{"formula": "CuNTi2", "sg": "P6_3/mmc", "xc": "linear response in r2SCAN", "λe-ph": 0.37}
{"formula": "black phosphorus (P)", "sg": "Cmce", "xc": "PBE", "net magnetization [μ_B/atom]": 0.00}
{"formula": "Cr3Si-type SiTa3", "xc": "PBEsol", "min. optical phonon freq. at Γ (imag. as negative) [cm⁻¹]": -26.91}
{"formula": "AgCa2Pd2", "sg": "Immm", "case": "(112) slab", "xc": "r2SCAN", "surface energy per unit area [J/m^2]": 0.86}
{"formula": "titanium diantimonide", "sg": "I4/mcm", "xc": "r2SCAN", "mass density [g/cm³]": 7.40, "energy relative to competing phases [meV/atom]": -39, "DOS at EF [per eV per atom]": 0.18}
{"formula": "Al2InP3", "sg": "Pmm2", "case": "+1% uniaxial strain along [010]", "xc": "PBE", "volume per atom [A^3/atom]": 22.6}
{"formula": "CsSiN2H", "sg": "Cmce", "xc": "r2SCAN+rVV10", "net magnetization [μ_B/atom]": 0.00}
{"formula": "face-centered tetragonal indium", "case": "at 4 GPa", "xc": "PBEsol", "calculated band gap [eV]": 0.00, "measured": "In (I4/mmm) at ambient pressure: band gap 0 eV (a metal, no gap)"}